Crystal & Space group & Theory & Calculated band gap [eV] \\
\hline
monoclinic CaFeSi$_2$O$_6$ & C2/c & HSE06 hybrid DFT & 3.62 \\
orthorhombic K$_5$TaO$_4$Cl$_2$ & Amm2 & HSE06 hybrid DFT & 5.27 \\